Task: estimate the PBEsol result for ordered Zr0.5Ti0.5C (space group Pmmn).
Answer: lowest q = 0 optical phonon frequency ν_opt (minus sign if imaginary) 202.9 cm^-1, λ 0.203 and 300 K electron mean free path 17.47 nm

Task: estimate the r2SCAN result for CaLaNi2Ge4 (space group Amm2).
Answer: number of 5d electrons per lanthanum atom in filled states 2.3, occupied La 5d band centre relative to EF -2.78 eV, number of 4f electrons per lanthanum atom in filled states 0.2, occupied La 4f band centre relative to EF -1.83 eV, number of 3d electrons per nickel atom in filled states 8.9 and occupied Ni 3d band centre relative to EF -2.17 eV

Task: estimate the HSE06 result for Rb2MnBr2Cl2 (space group I4/mmm) (1 + 1 superlattice) (remark: not the ground state).
Answer: largest local spin magnetic moment μ_spin 4.603 μ_B

Task: estimate the r2SCAN result for Sc4C3 (space group I-43d).
Answer: mean atomic volume 13.3 Å³ per atom

Q: What does HSE06 give for Ta3Sb4 (space group I4/mmm) (lattice parameters set to Zr3Sb4 values)?
A: The calculated band gap Eg is 0.00 eV.

Task: estimate the r2SCAN result for Cu6FeO8 (space group Fm-3m).
Answer: mean local plus induced spin moment per Fe atom 3.98 μ_B

Task: estimate the r2SCAN+rVV10 result for C12H10Eu2O16 (space group P-1).
Answer: average volume of europium atoms by Bader partitioning 14.6 Å3, average volume of hydrogen atoms by Bader partitioning 2.6 Å3, average volume of carbon atoms by Bader partitioning 7.6 Å3 and average volume of oxygen atoms by Bader partitioning 15.5 Å3

Task: estimate the r2SCAN result for Ni2Ru2Ir5 (space group P-1).
Answer: mean atomic volume 13.3 Å³ per atom

Q: What does PBEsol give for Al4AsSb3 (space group P-4m2) (-1% uniaxial strain along [100])?
A: The strain energy is 0.739 meV per atom and the uniaxial stress (tension positive) is -0.841 GPa.

Q: What does BEEF-vdW give for Mg2In2S3Te2 (space group P-3m1)?
A: The electron band mass is 0.35 mₑ.

Task: estimate the TASK result for ordered In0.8Al0.2Sb (space group I-4m2).
Answer: calculated direct gap Eg,dir 0.726 eV

Task: estimate the r2SCAN+rVV10 result for ZrMo2O8 (space group P-31c).
Answer: E_f -2.54 eV/atom

Q: What does r2SCAN give for CaLaY4 (space group C2/m)?
A: The calculated band gap Eg is 0.00 eV.

Task: estimate the r2SCAN+rVV10 result for Im-3m Ta(110) on F-43m InAs(110).
Answer: shortest distance across the interface 2.54 angstrom and dipole potential step across the interface 0.410 eV

Q: What does PET-OMat-S+D3(BJ) (machine-learned potential) give for LaYO4 (space group Cm) (remark: without LO-TO splitting)?
A: The top zone-centre optical mode is 814 cm^-1.

Task: estimate the r2SCAN result for Sr2ScRuO6 (space group C2/m).
Answer: modulus of rigidity (G) 67.7 GPa, Young's modulus 179 GPa, Poisson's ratio 0.32, density 5.48 g cm⁻³, incompressibility K 165 GPa and universal anisotropy index A^U 0.83